Calculated properties

| crystal | space group | case | functional | remark | result |
|---|---|---|---|---|---|
| Ni$_2$Cu$_4$Au | P$\bar{1}$ | - | PBEsol | - | softest optical mode frequency at q = 0 (negative if unstable) 118.6 cm⁻¹ |
| CrSe2 | - | sheet | PET-OMat-S (machine-learned potential) | not the ground state | softest optical mode frequency at q = 0 (negative if unstable) 132.7 cm⁻¹ |
| Sn$_2$CdZnP$_3$As | P1 | +2% biaxial strain in the (001) plane, other dimensions held | MACE-MPA-0 (machine-learned potential) | - | softest optical mode frequency at q = 0 (negative if unstable) 60.47 cm⁻¹ |
| NiCo2In3 | P4/mmm | - | r2SCAN | doubtful | softest optical mode frequency at q = 0 (negative if unstable) 88.00 cm⁻¹ |
| Ga4Al2As5Sb | P3m1 | - | PET-OMat-S (machine-learned potential) | - | softest optical mode frequency at q = 0 (negative if unstable) 33.51 cm⁻¹ |
| Sn$_7$S$_3$Se$_4$ | R3m | - | PET-OMAD-S (machine-learned potential) | - | softest optical mode frequency at q = 0 (negative if unstable) 22.74 cm⁻¹ |
| Si$_7$C | Amm2 | +2.25% shear strain between [100] and [001] | PBEsol | - | softest optical mode frequency at q = 0 (negative if unstable) 82.95 cm⁻¹ |
| Zn$_4$CdSe$_4$Te | Imm2 | at 0.5 GPa | Stillinger-Weber (force field) | - | softest optical mode frequency at q = 0 (negative if unstable) 49.54 cm⁻¹ |
| SnSiP$_2$ | I$\bar{4}$2d | on the lattice of ZnSiP2 | PBEsol | - | softest optical mode frequency at q = 0 (negative if unstable) -128.8 cm⁻¹ |
| PtTa$_2$ | I4/mmm | - | N12 | - | softest optical mode frequency at q = 0 (negative if unstable) 101.5 cm⁻¹ |
| RhTa$_2$ | I4/mcm | - | PBEsol | - | softest optical mode frequency at q = 0 (negative if unstable) 92.37 cm⁻¹; phonon-limited in-plane resistivity ρ$_{ab}$ at 300 K 61.42 micro-ohm cm; e-ph resistivity at 300 K (I ∥ c) 48.51 micro-ohm cm; electron-phonon coupling strength λ 0.504; average distance an electron travels between collisions at 300 K 2.950 nm |
| cesium dititanate (Cs$_2$Ti$_2$O$_5$) | C2/m | - | r2SCAN | - | softest optical mode frequency at q = 0 (negative if unstable) 48.18 cm⁻¹; average ε$_∞$ 3.586; long-wavelength refractive index n$_∞$ averaged over polarisation directions 1.894 |
| In$_3$PAsSb | Imm2 | - | PET-MAD-S 1.6 (machine-learned potential) | - | softest optical mode frequency at q = 0 (negative if unstable) 47.24 cm⁻¹; average lattice thermal conductivity at 300 K 13.01 W/mK; mean phonon thermal conductivity κ$_{ph}$ at 300 K, excluding phonon-isotope scattering 13.05 W/mK |
| GaIn$_5$P$_6$ | P31m | - | PBEsol | - | softest optical mode frequency at q = 0 (negative if unstable) 52.88 cm⁻¹ |
| AgLa$_4$S$_7$ | C2/m | - | SevenNet-0 (machine-learned potential) | - | softest optical mode frequency at q = 0 (negative if unstable) 28.96 cm⁻¹ |
| K3FrI4 | Cmmm | - | rev-vdW-DF2 | - | softest optical mode frequency at q = 0 (negative if unstable) 23.18 cm⁻¹ |